compound & symmetry & theory & remark & result \\
\hline
S1 Se1 Sn1 Zn1 & #10 & HSE06 & - & cell volume V (Z = 2) 173.4 Å³ \\
Co1 Lu1 Mn1 Si2 & #119 & SevenNet-0 (machine-learned potential) & - & unit cell volume 147.6 Å³; number of atoms in the cell 10 \\
Ge1 La1 Si4 Th2 & #38 & HSE06 & - & unit cell volume (16 atoms) 359.5 Å³; volume per atom 22.47 Å³ \\
Ga1 La4 Mg3 & #166 & MACE-MPA-0 (machine-learned potential) & - & unit cell volume (hexagonal axes) 716.2 Å³; number of formula units Z 3 \\
Ti1 W3 & #225 & PET-OMAD-S (machine-learned potential) & - & volume of the conventional unit cell 248.7 Å³; number of atoms in the cell 16; volume per atom 15.54 Å³ \\
Al1 As5 Ga6 Sb2 & #8 & PBEsol+D3(BJ) & - & cell volume 674.1 Å³; number of formula units Z 2 \\
NaRhBr6 & R-3 & WC & - & volume of the unit cell (hexagonal axes, 24 atoms) 635.0 Å³ \\
Ba5 Ca2 O15 Ta3 & #87 & r2SCAN & - & volume of the unit cell (100 atoms) 1501 Å³; volume per atom 15.01 Å³ \\
F5 Ga1 In2 & #123 & r2SCAN & - & cell volume V (8 atoms) 148.4 Å³ \\
O9 Rh1 Ru2 Sr3 & #164 & r2SCAN & - & cell volume V (15 atoms) 184.3 Å³; volume per atom 12.29 Å³ \\
Al1 As3 Ga1 In4 N3 & #8 & PBEsol & - & unit cell volume 464.5 Å³; number of atoms in the cell 24 \\
Ba2Ge & Fm-3m & PBEsol & - & unit cell volume 485.1 Å³; number of formula units Z 4 \\
Pt3 Yb1 & #221 & r2SCAN & - & volume of the conventional unit cell (Z = 1) 67.36 Å³; volume per atom 16.84 Å³ \\
Gd1 Rh1 & #221 & r2SCAN & - & unit-cell volume 40.94 Å³; number of atoms in the cell 2 \\
Na2 O1 Se2 V2 & #139 & r2SCAN+rVV10 & - & volume of the unit cell 243.6 Å³; number of atoms in the cell 14 \\
rhombohedral BaTiO$_3$ & - & rigid-ion Morse (force field) & doubtful & unit cell volume (hexagonal axes) 192.4 Å³; number of formula units Z 3; volume per atom 12.82 Å³ \\
Co1 Ge4 Mn3 & #146 & r2SCAN & - & unit cell volume (hexagonal axes, Z = 3) 324.5 Å³ \\
F2 O2 Te1 & #123 & r2SCAN+rVV10 & - & unit-cell volume 89.71 Å³; number of formula units Z 1; volume per atom 17.94 Å³ \\
B1 Ga1 O4 Zn1 & #146 & r2SCAN & - & cell volume V (hexagonal axes, 126 atoms) 1338 Å³ \\
Hf1 Se4 Ti1 & #10 & r2SCAN+D3(BJ) & - & volume of the conventional unit cell 141.3 Å³; number of formula units Z 1 \\
K2HgBr3Cl & Cm & HSE06 & - & volume of the conventional unit cell (Z = 2) 475.5 Å³ \\
Ga2 La1 Mg1 Ni2 & #164 & BLYP & - & cell volume V (6 atoms) 115.2 Å³ \\
Bi2 K1 Li1 O6 & #146 & HSE06+D3 & - & unit cell volume (hexagonal axes) 387.3 Å³; number of formula units Z 3 \\
ThSi2-type YSi$_2$ & #141 & HSE12s & - & volume of the conventional unit cell 228.5 Å³; number of formula units Z 4; volume per atom 19.04 Å³ \\